We ran MACE-MPA-0 (machine-learned potential) on Sc3AlO6 (space group R3) and found that its cell volume V (hexagonal axes) is 331.8 Å³, its number of formula units Z is 3 and its volume per atom is 11.06 Å³. We ran DFT-PBEsol on CaLa2Cu2O6 (space group I4/mmm) and found that its cell volume V (22 atoms) is 275.5 Å³.